DFT results

Formula, Theory, Remark, Result
"I4/mcm Ni2B(101) on P63/mmc Ru(10-11), fit 4", r2SCAN+rVV10, -, work of separation 4.96 J/m²; shortest distance across 2.11 Å; contact potential -0.0820 eV
TiTe₂(0001) (P-3m1)/CaCN₂(01-12) (R-3m) stack, r2SCAN+rVV10, this method failed a lab check: work of separation, work of separation 0.317 J/m²
PbTiO₃(100) (Pm-3m)/SrO(100) (Fm-3m) stack, r2SCAN+rVV10, -, work of separation 1.44 J/m²; shortest distance across 1.83 Å; interface dipole 1.55 eV
Ia-3 Sc2O3(110) on F-43m AlP(110), r2SCAN+rVV10, -, work of separation 1.05 J/m²; shortest distance across 1.81 Å; interface dipole -2.03 eV
NiSi₂(110) (Fm-3m)/Sb₂S₃(101) (Pnma) stack, r2SCAN+rVV10, this method failed a lab check: work of separation, work of separation 0.47 J/m²
Nb₃Te(100) (Pm-3n)/Nb₅Si₃(100) (I4/mcm) stack, r2SCAN+rVV10, -, work of separation 4.17 J/m²; shortest distance across 2.56 Å; contact potential -0.87 eV
CuBS₂(103) (I-42d)/BN(0001) (P6₃/mmc) stack, r2SCAN+rVV10, -, work of separation 0.316 J/m²; shortest distance across 3.12 Å; interface dipole 0.405 eV
BaCu₂S₂(101) (Pnma)/Ge(111) (Fd-3m) stack, r2SCAN+rVV10, -, work of separation 1.55 J/m²; shortest distance across 2.35 Å; interface dipole -0.82 eV
"Cu(110) (Fm-3m)/Tl₂PtCl₆(110) (Fm-3m) stack, lattice match 3", r2SCAN+rVV10, this method failed a lab check: work of separation, work of separation 1.13 J/m²
"Si₃N₄(10-10) (P31c)/YScO₃(100) (Pnma) stack, lattice match 2", r2SCAN+rVV10, -, work of separation 3.58 J/m²; shortest distance across 1.64 Å; interface dipole 3.01 eV
"YGe(010) (Cmcm)/Cu(110) (Fm-3m) stack, lattice match 3", r2SCAN+rVV10, -, work of separation 2.58 J/m²; shortest distance across 2.27 Å; contact potential -0.0699 eV
Y₂BiO₂(001) (I4/mmm)/ZnO(11-20) (P6₃mc) stack, r2SCAN+rVV10, this method failed a lab check: work of separation, work of separation 2.50 J/m²
"KBr(110) (Fm-3m)/YPtSb(110) (F-43m) stack, lattice match 3", r2SCAN+rVV10, -, work of separation 0.479 J/m²; shortest distance across 2.96 Å; interface dipole -1.58 eV
SrH₂(001) (Pnma)/CdS(110) (F-43m) stack, r2SCAN+rVV10, -, work of separation 0.768 J/m²; shortest distance across 1.87 Å; interface dipole -1.74 eV
Ca₃BiN(110) (Pm-3m)/SrTiO₃(110) (Pm-3m) stack, r2SCAN+rVV10, -, work of separation 0.87 J/m²; shortest distance across 2.28 Å
HfTe₂(0001) (P-3m1)/Hf₂Ge(112) (I4/mcm) stack, r2SCAN+rVV10, -, work of separation 1.17 J/m²; shortest distance across 2.85 Å; contact potential 1.25 eV
Ti₅Al₂C₃(0001) (R-3m)/GeAsSe(001) (Pnna) stack, r2SCAN+rVV10, this method failed a lab check: work of separation, work of separation 2.53 J/m²
AlGaN₂(100) (Pmc2₁) [wurtzite (11-20)]/CdP₂(100) (Pna2₁) stack, r2SCAN+rVV10, -, work of separation 0.971 J/m²; shortest distance across 2.35 Å; interface dipole 0.390 eV
Ti₂AlC(0001) (P6₃/mmc)/ZrTe₅(010) (Cmcm) stack, r2SCAN+rVV10, -, work of separation 2.27 J/m²; shortest distance across 2.66 Å; contact potential 0.288 eV
Pt(001) on BaO-terminated BaTiO₃(001), r2SCAN+rVV10, the interface didn't stay intact; this method failed a lab check: a work of adhesion's change between two substrates, work of separation 1.06 J/m²; work of adhesion (at most twice the metal's surface energy) 1.06 J/m²; contact angle 125 degrees
"HfSi(110) (Pnma)/AlGaN₂(010) (Pmc2₁) [wurtzite (10-10)] stack, lattice match 2", r2SCAN+rVV10, this method failed a lab check: work of separation, work of separation 2.09 J/m²
ZnF₂(100) (P4₂/mnm)/SrCN₂(01-12) (R-3m) stack, r2SCAN+rVV10, -, work of separation 0.692 J/m²; shortest distance across 1.95 Å; interface dipole 0.959 eV
Mo₂N(100) (I4₁/amd)/Cu(111) (Fm-3m) stack, r2SCAN+rVV10, -, work of separation 3.02 J/m²; shortest distance across 2.57 Å; contact potential -0.899 eV
HoHg(110) (Pm-3m)/IrF₃(01-12) (R-3c) stack, r2SCAN+rVV10, this method failed a lab check: work of separation, work of separation 3.12 J/m²